rhombohedral K3Y3TeS8 in #166 by r2SCAN+rVV10 → Vzz at the K nucleus -1.94 ×10²¹ V/m², K quadrupolar asymmetry parameter ηQ 0.23, absolute value of the nuclear quadrupole coupling constant of potassium 2.82 MHz, frequency of the uppermost K NQR line 1.42 MHz, Vzz at the Y nucleus 2.89 ×10²¹ V/m², Y quadrupolar asymmetry parameter ηQ 0.11
tetragonal Fe5CoNi4(110) surface in #83, 7.9 Å film by r2SCAN+rVV10 (remark: doubtful: it includes the strain energy of another functional's geometry) → surface energy 2.98 J m⁻²
tetragonal Ag5Al in #123, +1.5% uniaxial strain along [100], other dimensions held by DFT-PBEsol → N(E) within ~0.2 eV of EF 0.289 states/eV per atom, E(ε) − E(0) 1.968 meV/atom, uniaxial stress (+ tensile, − compressive) 2.263 GPa
trigonal YCuSeS in #156 by DFT (r2SCAN) → Pugh's ratio B/G 2.27, longitudinal acoustic velocity 4.84 km s⁻¹, vt 2.55 km s⁻¹, Debye sound velocity vD 2.85 km s⁻¹, θD 304 K, κL,min 0.71 W/m·K
orthorhombic Sr3Al2SnGe in #44 by hybrid DFT (HSE06) → ΘD (elastic) 290.1 K
Y2CoIr4P3 in P-4m2 by DFT (r2SCAN) → Drude plasma frequency 2.45 eV, Fermi velocity vF (rms) 3.14 ×10⁵ m/s, figure of merit ρ0λ 29.8 ×10⁻¹⁶ Ω m², lowest plasma frequency ωp 0.61 eV, maximum plasma energy ħω_p 2.97 eV, resistivity–mean free path product along the best axis 20.4 ×10⁻¹⁶ Ω m²
orthorhombic Ag2Au4Ga in #65 by DFT (r2SCAN) → Vzz at the Ag nucleus -5.59 ×10²¹ V/m², Ag quadrupolar asymmetry parameter ηQ 0.84, Vzz at the Ga nucleus 5.69 ×10²¹ V/m², Ga quadrupolar asymmetry parameter ηQ 0.13, absolute value of the nuclear quadrupole coupling constant of gallium 23.5 MHz, frequency of the uppermost Ga NQR line 11.8 MHz
tetragonal Cd4STe3 in #115 by MS1 → computed largest energy gap near the Fermi level 0.856 eV, computed E_LUMO − E_HOMO 0.856 eV